First-principles data

Cu2PtF6 (C2/c) by r2SCAN+U+rVV10 -> energy above hull 114 meV/atom, states at Fermi level 0.27 per eV per atom, unenhanced Sommerfeld coefficient 5.76 mJ/(mol K²), density 6.56 g/cm³, formation energy with spin-orbit coupling -1.573 eV/atom
triclinic Zr₄TiZn₇ (No. 2) by r²SCAN -> energy above hull 106 meV/atom, cohesive energy 3.38 eV/atom, states at Fermi level 0.56 per eV per atom, unenhanced Sommerfeld coefficient 15.8 mJ/(mol K²), density 6.91 g/cm³
hexagonal ScRhSi (No. 189) by r²SCAN -> energy above hull 35 meV/atom, cohesive energy 5.85 eV/atom, states at Fermi level 0.30 per eV per atom, unenhanced Sommerfeld coefficient 2.10 mJ/(mol K²), density 6.21 g/cm³
orthorhombic ZrTaIr₂ (No. 51) by r²SCAN -> energy above hull 84 meV/atom, cohesive energy 7.72 eV/atom, states at Fermi level 0.61 per eV per atom, unenhanced Sommerfeld coefficient 5.80 mJ/(mol K²), density 16.05 g/cm³, formation energy with spin-orbit coupling -0.744 eV/atom